First-principles data

1. ZrTiN2O [Fmm2]: SCAN+rVV10 E_mix (ref. Zr2N2O and Ti2N2O, both I4/mmm) 29.93 meV/atom